At the r2SCAN meta-GGA level, Ti4VGe3 (P6322, no. 182) shows a total magnetic moment per formula unit of 0.00 μB.
According to r2SCAN+U, Ca3Mn2O7 (Cmc21) has a magnetic moment per formula unit of 0.00 μB.
According to r2SCAN+rVV10, Pt3InAs5 (Pca21, no. 29) has a net moment of 0.00 μB/formula unit.
According to r2SCAN+rVV10, Rb17BaMg9OF35 (I4mm) has a net magnetisation of 0.00 μB per formula unit.
According to r2SCAN+rVV10, InHfBr3F2 (Cm, no. 8) has a total magnetic moment per formula unit of 0.00 μB.
At the HSE06 hybrid DFT level, Al2Si2O7 (C2/m, no. 12) shows a magnetic moment of 0.00 μB/formula unit.
According to r2SCAN meta-GGA, Li4MnCl6F (I-4m2, no. 119) has a magnetic moment of 4.00 μB per formula unit.
According to r2SCAN meta-GGA, LiIn2Ga (P4/mmm) has a magnetic moment of 0.00 μB per formula unit.